In2Al3N3P2 [R3m] by optPBE-vdW → conventional cell volume (hexagonal axes) 494.0 Å³, number of atoms in the cell 30
Pb2CdSn3Se6 [C2/m] by BLYP → conventional cell volume 754.3 Å³, number of atoms in the cell 24, volume per atom 31.43 Å³
Ca2Sn2GeP [P4mm] by PET-MAD-S 1.6 (machine-learned potential) → unit cell volume (Z = 1) 160.4 Å³
Hg3Zn3Se4S2 [P-42_1m] by r2SCAN+rVV10 → unit cell volume 577.7 Å³, number of atoms in the cell 24
La2Pd3Ge3 [Pmmn] by r²SCAN → conventional cell volume 332.6 Å³, number of atoms in the cell 16
VWO5 [Amm2] by LDA → cell volume V (14 atoms) 170.3 Å³
V3Rh2Pt [P4/mmm] by r²SCAN → cell volume (Z = 1) 82.20 Å³
KScSn2O6 [Amm2] by r²SCAN → conventional cell volume (Z = 2) 265.6 Å³
Cu2MgSiO4 [C2/m] by PBE0 → cell volume V 162.9 Å³, number of formula units Z 2
LaFeF6 [C2/m] by r2SCAN+U → unit-cell volume 439.4 Å³, number of formula units Z 4, volume per atom 13.73 Å³
CsLiSeO4 [F-43m] by LAK → cell volume (Z = 4) 537.6 Å³
L12 Fe3Pt [Pm-3m] by revPBE → volume of the unit cell 53.43 Å³, number of atoms in the cell 4
hexagonal TaSi2 by revPBE+D3 → unit cell volume 125.2 Å³, number of formula units Z 3
Sr4As2O [I4mm] by GGA-PBEsol → volume of the unit cell (14 atoms) 376.1 Å³, volume per atom 26.86 Å³
MgPb2SnS4 [P2/m] by ωB97X → unit cell volume (8 atoms) 197.5 Å³, volume per atom 24.68 Å³
NaGaIn2I6 [R-3] by HSE → unit-cell volume (hexagonal axes) 1210 Å³, number of formula units Z 3